Calculations on CrFeIr2 intermetallic (Pmm2, orthorhombic) with r²SCAN yield a first-neighbor distance r(Cr–Ir) of 2.63 Å and a first-neighbor distance r(Fe–Ir) of 2.63 Å.
With r²SCAN, we obtain for SrZnGa2Ge (strontium zinc gallium germanide) (Imm2, orthorhombic) a Sr-4d N(EF) per eV per Sr atom of 0.14, a Zn-3d N(EF) per eV per Zn atom of 0.008, a Ga-4s N(EF) per eV per Ga atom of 0.051, a Ga-4p N(EF) per eV per Ga atom of 0.18, a Ge-4s N(EF) per eV per Ge atom of 0.026 and a Ge-4p N(EF) per eV per Ge atom of 0.21.